First-principles data

Q: What does r2SCAN+rVV10 with HSE06 band edges give for the Al vacancy in Al$_2$GaSb$_3$ (#9) (4a (0.0, 0.42, 1.0)) (remark: further charges may be stable)?
A: The number of unpaired spins in charge state +1 is 0.00, the number of unpaired spins in charge state -1 is 0.00, the number of unpaired spins in charge state -2 is 1 and the number of unpaired spins in charge state -3 is 0.00.

Task: estimate the r2SCAN with HSE06 band edges result for Cl on S's site in Ag2TeS3 (Cc) (site 4a at 0.26 0.46 0.68).
Answer: number of unpaired spins in charge state +1 0.00, number of unpaired spins in charge state 0 1 and number of unpaired spins in charge state -1 0.00

Task: estimate the r2SCAN+rVV10 with HSE06 band edges result for interstitial Zr in ZrOTe (P4/nmm) (remark: further charges may be stable).
Answer: number of unpaired spins in charge state +3 1 and number of unpaired spins in charge state +2 0.00

Q: What does r2SCAN with HSE06 band edges give for interstitial Se in wurtzite SeZn (#186)?
A: The number of unpaired spins in charge state +1 is 1 and the number of unpaired spins in charge state 0 is 0.00.

Task: estimate the r2SCAN+rVV10 with HSE06 band edges result for Ni on the W site in MoSe$_6$W$_2$ (#187).
Answer: number of unpaired spins in charge state +1 1, number of unpaired spins in charge state -1 1 and number of unpaired spins in charge state -2 0.00

Task: estimate the r2SCAN with HSE06 band edges result for N on the O site in Ba$_5$O$_9$Pt$_2$ (#150) (Wyckoff position 3f (0.15, 0, 0.5)).
Answer: number of unpaired spins in charge state 0 1 and number of unpaired spins in charge state -1 0.00

Task: estimate the r2SCAN+rVV10 with HSE06 band edges result for F on Se's site in YBiSe3 (P21/m) (site 2e at 0.98 0.25 0.66) (remark: further charges may be stable).
Answer: number of unpaired spins in charge state +1 0.00 and number of unpaired spins in charge state 0 1

Task: estimate the r2SCAN with HSE06 band edges result for Si on V's site in columbite-type MgV2O6 (Pbcn) (remark: further charges may be stable).
Answer: number of unpaired spins in charge state +2 1, number of unpaired spins in charge state 0 1 and number of unpaired spins in charge state -1 0.00

Q: What does r2SCAN+rVV10 with HSE06 band edges give for P on the Si site in stannite Cu$_2$HgSiTe$_4$ (#121)?
A: The number of unpaired spins in charge state +1 is 0.00 and the number of unpaired spins in charge state 0 is 1.

Q: What does r2SCAN with HSE06 band edges give for H vacancy in LiH (Fm-3m)?
A: The number of unpaired spins in charge state +1 is 0.00 and the number of unpaired spins in charge state 0 is 1.

Q: What does r2SCAN with HSE06 band edges give for Al on the Ge site in GeLi$_4$O$_4$ (#63) (remark: further charges may be stable)?
A: The number of unpaired spins in charge state 0 is 1 and the number of unpaired spins in charge state -1 is 0.00.

Q: What does r2SCAN with HSE06 band edges give for N on the O site in CdK$_2$O$_2$ (#60)?
A: The number of unpaired spins in charge state +1 is 2, the number of unpaired spins in charge state 0 is 1 and the number of unpaired spins in charge state -1 is 0.00.

Task: estimate the r2SCAN with HSE06 band edges result for Mg on the La site in La$_2$O$_6$RhY (#14).
Answer: number of unpaired spins in charge state 0 1 and number of unpaired spins in charge state -1 0.00

Task: estimate the r2SCAN with HSE06 band edges result for the Sc vacancy in Ag$_2$InO$_4$Sc (#164) (remark: further charges may be stable).
Answer: number of unpaired spins in charge state +1 0.00, number of unpaired spins in charge state -1 0.00, number of unpaired spins in charge state -2 1 and number of unpaired spins in charge state -3 0.00

Q: What does r2SCAN+rVV10 with HSE06 band edges give for the H vacancy in HLiO$_3$PTl (#5)?
A: The number of unpaired spins in charge state +1 is 0.00, the number of unpaired spins in charge state -1 is 0.00, the number of unpaired spins in charge state -2 is 1 and the number of unpaired spins in charge state -3 is 0.00.

Task: estimate the r2SCAN with HSE06 band edges result for Sn on the Bi site in Bi$_3$InMo$_2$O$_{12}$ (#15) (atomic position 4e: 0, 0.16, 0.25).
Answer: number of unpaired spins in charge state +1 0.00, number of unpaired spins in charge state 0 1 and number of unpaired spins in charge state -1 0.00